Calculated properties

Cu3Sn in Pm-3m by r²SCAN -> free-carrier plasma frequency 8.40 eV, square root of the mean-square Fermi velocity 11.7 ×10⁵ m/s, ρ_0λ product 8.38 ×10⁻¹⁶ Ω m²
LaMg6In4 in P-6m2 by r²SCAN -> R at λ = 450 nm 70 %, R at λ = 550 nm 66 %, R at λ = 633 nm 66 %, R at λ = 650 nm 67 %
MgY3O in Pm-3m by LDA -> lowest zone-center optical phonon frequency (negative if imaginary) 131.1 cm⁻¹
LaY2Cd in P4/mmm by HSE06 -> D(E) averaged from about 0.2 eV below to about 0.2 eV above E_F 0.966 states/eV per atom, mean carrier speed at the Fermi energy 3.367 10⁵ m/s
Cu6AuSi in Amm2 by r²SCAN -> elastic tensor component C11 193 GPa, elastic tensor component C12 143 GPa, elastic tensor component C13 143 GPa, elastic tensor component C22 193 GPa, elastic tensor component C23 152 GPa, elastic tensor component C33 192 GPa
C6H3N2SBr in P-1, N vacancy, site 2i at 0.31 0.73 0.94, in equilibrium with the phases into which the crystal would decompose by r2SCAN+rVV10 with HSE06 band edges -> energy of defect formation with the Fermi level at the gap centre 2.33 eV
CaCdGe in P-62m by r²SCAN -> rms thermal displacement of Ca atoms parallel to c at 298 K 0.099 angstrom, rms thermal displacement of Ca atoms normal to the c axis at 298 K 0.096 angstrom, rms thermal displacement of Cd atoms parallel to c at 298 K 0.116 angstrom, rms thermal displacement of Cd atoms normal to the c axis at 298 K 0.100 angstrom, rms thermal displacement of Ge atoms parallel to c at 298 K 0.096 angstrom, rms thermal displacement of Ge atoms normal to the c axis at 298 K 0.088 angstrom
Al2TeSe in P-3m1 by BEEF-vdW -> mean atomic volume 30.4 Å³/atom
K2Rh2SnO6 in C2/m by r2SCAN shifted to the HSE06 gap -> photon energy at which the direct absorption coefficient reaches 1 μm⁻¹ 3.85 eV, calculated absorption edge offset above E_g 0.13 eV, photon energy at which the direct absorption coefficient reaches 10 μm⁻¹ 4.34 eV, direct optical absorption coefficient α at λ = 589 nm 0.00 per μm, limiting efficiency of a 0.5-micrometre-thick solar cell based on the direct absorption spectrum 0.2 %
Mg2TeS in I-42d by r2SCAN+rVV10 -> mean atomic volume 27.4 Å³/atom
Ca5SiO4(AsO4)2 in P2_12_12_1 by r²SCAN -> Si 3p electron count per atom (filled states) 0.9, band center ε_3p − E_VBM of occupied Si states -3.07 eV, As 4s electron count per atom (filled states) 0.5, band center ε_4s − E_VBM of occupied As states -8.11 eV, As 4p electron count per atom (filled states) 1.2, band center ε_4p − E_VBM of occupied As states -4.71 eV
YAgSi in P-62m, lattice parameters set to LuAgSi values by SCAN -> D(E) averaged from about 0.2 eV below to about 0.2 eV above E_F 0.140 states/eV per atom